Calculated properties

Task: estimate the r²SCAN+rVV10 result for rhombohedral calcium tin bromide Ca2SnBr6 (space group R-3m).
Answer: shortest Ca–Br bond length 2.90 Å and shortest Sn–Br bond length 2.99 Å

Q: What does r²SCAN+rVV10 with HSE06 band edges give for a Mg substitutional on Ga (Mg_Ga) in tetragonal silver indium gallium selenide Ag2InGaSe4 (space group I-4)?
A: The (0/-1) defect level above the top of the valence band is 0.05 eV and the (0/-1) defect level below the bottom of the conduction band is 1.13 eV.

Task: estimate the r²SCAN with HSE06 band edges result for a Li substitutional on Zn (Li_Zn) in wurtzite-stannite Cu2ZnSnS4 (in the growth limit that most favours this defect).
Answer: defect formation energy ΔHD,q (q = 0, EF = EV) 0.73 eV and defect formation energy ΔHD,q (q = -1, EF = EV) 0.80 eV

Q: What does LDA give for Pd2TiIn (space group Fm-3m)?
A: The magnetization M is 0.00 μB per atom.

Q: What does HSE06 give for tetragonal Fr-In-Pb compound FrInPb (space group P4/nmm)?
A: The calculated energy gap is 0.00 eV.

Task: estimate the PBEsol result for orthorhombic Hf-Ta-Zn compound HfTaZn (space group Ima2).
Answer: calculated energy gap 0.00 eV

Task: estimate the r2SCAN result for NiSb3 (space group Im-3).
Answer: lightness in the CIE L*a*b* color space 80, CIE 1976 a* coordinate 0.00, CIELAB b* (+ yellow, − blue) 3 and CIELAB chroma 3

Task: estimate the r²SCAN+U result for rhombohedral strontium nickel oxide SrNi4O8 (space group R-3m).
Answer: K0 102 GPa

Task: estimate the r2SCAN result for the interface between a-Si0.9Y0.1O1.95 and 4H-SiC (remark: a learned potential made the glass).
Answer: mass density of the insulator 2.461 g cm⁻³ and ion-clamped dielectric constant of the insulator 2.251

Q: What does r2SCAN give for Ni7Ir3 (space group C2/m)?
A: The elastic shear modulus is 108 GPa, the E is 282 GPa, the transverse contraction ratio is 0.31, the crystallographic density Dx is 13.8 g cm⁻³, the modulus of hydrostatic compression is 247 GPa and the universal elastic anisotropy index is 0.61.

Q: What does r2SCAN give for a hexagonal yttrium cobalt silicide YCo3Si2(11-21) slab (space group P6/mmm) (NM calculation)?
A: The E_surf is 2.17 J/m².

Task: estimate the r2SCAN result for tetragonal Ti-V-Ni compound Ti2VNi (space group P4/mmm).
Answer: largest magnetic moment from the spin density integrated over an atomic sphere 1.54 μB

Task: estimate the HSE06 result for monoclinic Na2CoF2Cl2 (space group C2/m) (up-up-down-down magnetic structure).
Answer: largest local magnetic moment (spin contribution) 2.708 μB and energy relative to the state initialized with parallel spins -0.139 meV per Co atom

Q: What does HSE06 give for TaV3CrRh (space group Pm)?
A: The density of states within about 0.4 eV of the Fermi energy is 0.442 states/eV per atom and the enthalpy of mixing ΔH_mix from the Cmmm end members V4CrRh and Ta4CrRh is 38.42 meV per atom.

Task: estimate the r²SCAN+rVV10 result for Tl2MnZr2Se6 (space group C2/m).
Answer: energy above the convex hull 12 meV per atom, E_coh 4.46 eV per atom, crystallographic density Dx 6.22 g cm⁻³ and formation enthalpy with spin-orbit coupling -1.131 eV per atom

Q: What does r²SCAN+U+rVV10 give for monoclinic cesium copper iron bromide CsCuFe2Br8 (space group C2/m)?
A: The energy separation to the next valence band of the same spin is 0.02 eV.

Q: What does r2SCAN give for orthorhombic strontium zirconium niobium nitride SrZr2NbN5 (space group Cmcm)?
A: The magnetization M is 0.00 μB per atom.

Q: What does an optimally tuned hybrid (PBE-based) give for orthorhombic GeS?
A: The tuned percentage of short-range HF exchange is 21.4 % and the spread of the WF selected for tuning is 2.50 Å².

Task: estimate the PET-OMat-S (machine-learned potential) result for monoclinic Al-Co-Pt-Ni compound Al8CoPtNi2 (space group C2/m).
Answer: ΔHf -0.42 eV per atom

Task: estimate the HSE06 result for rhombohedral lithium tin phosphide LiSnP (space group R3m).
Answer: calculated Eg (direct) 2.04 eV

Task: estimate the r²SCAN+rVV10 and r²SCAN result for chalcopyrite LiInSe2.
Answer: maximum e33 over all directions 0.19 C m⁻², maximum longitudinal piezoelectric coefficient d33* 4.3 pC/N, maximum shear piezoelectric coefficient d 9.2 pC/N, abs(dh) 0.0 pC/N, maximum g33 over all directions 58.9 mV m/N and max. thickness-mode k² 0.7 %

Q: What does r2SCAN give for Mg2NbCo5B2 (space group P4/mbm)?
A: The mean net atomic charge of Mg from Bader analysis is 1.62 e, the mean net atomic charge of Nb from Bader analysis is 0.88 e, the mean net atomic charge of Co from Bader analysis is -0.61 e and the mean net atomic charge of B from Bader analysis is -0.54 e.

Task: estimate the r²SCAN+U result for an orthorhombic Co3(BO3)2(011) slab (space group Pnnm) (top layer O, then CoO).
Answer: vertical relaxation of surface oxygen (negative towards the centre of the slab) -0.13 Å

Task: estimate the r²SCAN+rVV10 shifted to the HSE06 gap result for triclinic C18H10N4O4Zn (space group P-1).
Answer: real part of the refractive index at 589 nm with the electric field 40° off the b axis 1.62, refractive index n at 34° from [100] (λ = 589 nm) 2.01 and index of refraction at 589 nm for light polarized 26° from the c-axis 2.12